DFT results

## wurtzite CdTe (P63mc)
MACE-MPA-0 (machine-learned potential) results
unit cell volume (Z = 2): 147.4 Å³
volume per atom: 36.86 Å³